Calculations on monoclinic Li2YBiI6 [Pm] with r2SCAN+D4 yield a cell volume V (Z = 2) of 746.4 Å³.

Calculations on orthorhombic Cd5S3Te2 [Imm2] with Stillinger-Weber (force field) yield a unit cell volume (20 atoms) of 563.8 Å³.

With r2SCAN, we obtain for tetragonal CaSc3Se4 [P4/mmm] a volume of the unit cell (8 atoms) of 173.1 Å³.

With r2SCAN+U, we obtain for triclinic K4CoMo3O12 [P-1] a cell volume V (40 atoms) of 701.2 Å³.